Computed values

formula & symmetry & theory & result \\
\hline
Br8 Ca1 Rb6 & #148 & r2SCAN+rVV10 & m_h (∥ ab) 10 mₑ \\
Ge1 Pu1 Se4 Tl2 & #10 & r2SCAN+rVV10 & effective hole mass parallel to b 0.41 mₑ; [101] hole mass 0.41 mₑ; hole effective mass at 5° from [10−1] 4.2 mₑ \\
C16H8Ag2F6N2O4 & #15 & r2SCAN+rVV10 & effective hole mass parallel to b 1.8 mₑ; hole effective mass at 6° from the normal to the bc plane 36 mₑ \\
Fr2 I5 Mn1 & #107 & r2SCAN+U+rVV10 & m_h (∥ ab) 1.1 mₑ; hole effective mass along the c axis 0.95 mₑ \\
Ba2 F6 Hg1 & #71 & r²SCAN & a-axis hole mass m_h,a 2.2 mₑ; effective hole mass parallel to b 11 mₑ \\
O6 Ru1 Y2 & #14 & r²SCAN & effective hole mass parallel to b 5.0 mₑ; hole effective mass at 17° from [10−1] 9.7 mₑ; hole effective mass at 13° from [101] 26 mₑ \\
Au3 K2 P2 Rb1 & #166 & r2SCAN+rVV10 & m_h (∥ ab) 0.52 mₑ; hole effective mass along the c axis 1.3 mₑ \\
Na2Y2B2TeO10 & P21/c & r²SCAN & effective hole mass along a direction 3° from the a axis 7.5 mₑ; effective hole mass parallel to b 27 mₑ; m_h* (3° from c*) 37 mₑ \\
CsTi(C2O4)2·5H2O & P21/m & r2SCAN+U+rVV10 & effective hole mass parallel to b 26 mₑ \\
Ag2 Ni1 S4 V1 & #111 & r²SCAN & m_h (∥ ab) 0.63 mₑ; hole effective mass along the c axis 1.7 mₑ \\
Br6 Cs2 Ir1 Li1 & #164 & r2SCAN+rVV10 & m_h (∥ ab) 4.0 mₑ; hole effective mass along the c axis 2.1 mₑ \\
Ca2 Cr1 O6 Sb1 & #14 & r2SCAN+U & effective hole mass along a direction 5° from the a axis 2.5 mₑ; effective hole mass parallel to b 2.5 mₑ; m_h* (5° from c*) 2.9 mₑ \\